DFT results

crystal; space group; system; method; remark; result
Pt₃Sb; Cmmm; -; r2SCAN; -; "absorption of a small sphere in water (400 to 700 nm) 9.6 μm²/μm³; absorption of a small sphere in water (700 to 1350 nm) 3.5 μm²/μm³"
SrGa₂Te₄; I4/m; -; r²SCAN+rVV10; -; "field gradient Vzz (Sr) 11.7 ×10²¹ V/m²; field gradient's asymmetry (Sr) 0.00; quadrupole coupling size (Sr) 86.1 MHz; highest NQR line (Sr) 14.3 MHz; field gradient Vzz (Ga) -0.114 ×10²¹ V/m²; field gradient's asymmetry (Ga) 0.00"
MgAlGaSe₄; P222; 1/1 superlattice; HSE06; -; "density 4.091 g/cm³; mean distance to the nearest neighbour 2.433 Å; lattice constant a 5.457 Å; lattice constant b 5.477 Å; lattice constant c 5.933 Å; mean distance from Al to its 4 nearest neighbours 2.407 Å"
MnNi2Rh; P4/mmm; -; r2SCAN; -; "wavelength (dip in reflectance) 640 nm; reflectance (dip in reflectance) 56 %"
SrCa2O3; P-3m1; -; r2SCAN; -; energy of formation -3.11 eV per atom
ZnCoS₂; I-42d; -; r²SCAN+rVV10; -; volume 18.6 Å³ per atom
SrZnAs₂O₇; P2₁/c; -; r2SCAN; -; "elastic constant (C44) 30.7 GPa; elastic constant (C55) 40.0 GPa; elastic constant (C66) 42.2 GPa; elastic constant (C15) -12.0 GPa; elastic constant (C25) -11.7 GPa; elastic constant (C35) 3.0 GPa"
ordered AlP₀.₅Sb₀.₅; Pmc2₁; -1% equibiaxial strain in (001); r2SCAN; -; "lowest optical phonon at the zone centre (negative if imaginary) 57.19 cm⁻¹; mean lattice thermal conductivity at 300 K 33.57 W/(m K); mean lattice thermal conductivity at 300 K with a single isotope of each element 34.12 W/(m K)"
BaMgBiF; P4/nmm; -; MS2; doubtful: it includes the strain energy of another functional's geometry; energy of formation -1.86 eV per atom
ordered Sn₀.₂Ge₀.₈S₀.₆Te₀.₄; R3m; under biaxial strain of +2.4% in the (0001) plane, other dimensions fixed; r2SCAN; -; "hole mass (harmonic mean over directions) 0.454 m_e; energy relative to the unstrained cell 9.609 meV/atom; mean in-plane stress, positive in tension 2.595 GPa"
Pr₂Rh₃Ge; R-3m; -; r2SCAN; -; "electrons per atom (filled shells, Pr 5d) 2.2; band centre from the Fermi level (filled shells, Pr 5d) -2.73 eV; electrons per atom (filled shells, Rh 4d) 8.4; band centre from the Fermi level (filled shells, Rh 4d) -2.51 eV; electrons per atom (filled shells, Ge 4s) 1.3; band centre from the Fermi level (filled shells, Ge 4s) -9.50 eV"
crednerite CuMnO₂; -; Cu(2p3/2) photoemission peak; HSE06; -; binding energy from the valence band top 929.34 eV